Calculations on hexagonal Y₃RuAl₃Ge₂ (No. 189) with r²SCAN yield a rigidity modulus of 71.3 GPa, a Young's modulus of 172 GPa, a Poisson ratio (ν) of 0.20, a ρ_calc of 5.54 g/cc, a hydrostatic bulk modulus of 95.6 GPa and a universal elastic anisotropy index of 0.37.
With PET-OMAD-S (machine-learned potential), we obtain for tetragonal La₂AsTe (No. 123) (remark: without LO-TO splitting) a maximum zone-center phonon frequency (no LO-TO splitting) of 164 cm^-1.
With r2SCAN+rVV10, we obtain for orthorhombic Mg₅Se₄S(105) surface (No. 71) a surface ionisation energy of 5.65 eV.
Calculations on orthorhombic NH₄Cd₂ClF₄ (No. 62) with r²SCAN yield an atomic volume of 11.5 Å³/atom.
Calculations on tetragonal TlPb₈O₄Br₉ (No. 85) with r2SCAN+rVV10 shifted to the HSE06 gap yield an energy at which direct absorption first reaches 1 per micrometre of 3.87 eV, a calculated optical absorption onset relative to E_g of 0.17 eV, an energy at which direct absorption first reaches 10 per micrometre of 4.09 eV, a direct contribution to the absorption coefficient at 589 nm of 0.00 per μm and a photovoltaic efficiency limit of a 0.5 μm film from direct optical transitions of 0.3 %.
Calculations on ScSeF (C2/m) (on the lattice of InSeF) with rev-vdW-DF2 yield an incompressibility of 17 GPa.
Calculations on CaPtSi (P21/c) with r²SCAN yield a real part of the dielectric function at 633 nm of -1.8 and an ε_2 at 633 nm of 19.
Calculations on NASICON-type RbSn₂(PO₄)₃ with r²SCAN yield an incompressibility of 61 GPa.
Calculations on orthorhombic Y₆PdCu₅ (No. 65) with r²SCAN yield a spectral width of the hyperbolic regime of 0.00 eV and an average interband ε₂ between 800 and 2500 nm of 27.
Calculations on a S-for-F substitution (S_F) in orthorhombic Na₄AgF₅ (No. 71) (Wyckoff position 2d (0.5, 0, 0.5)) with r2SCAN with HSE06 band edges (remark: further charges may be stable) yield a spectral width of the emission at T = 300 K (e⁻ capture, initial q = 0) of 0.59 eV.
Calculations on tetragonal SrRuRhAs₂ (No. 119) with PET-MAD-S 1.6 (machine-learned potential) yield an incompressibility of 78 GPa.
With HSE06+D3, we obtain for triclinic IBrCl₂ (No. 2) (P = 4 GPa) a lowest Γ-point phonon frequency excluding acoustic modes (imaginary reported as negative) of 57.17 cm^-1.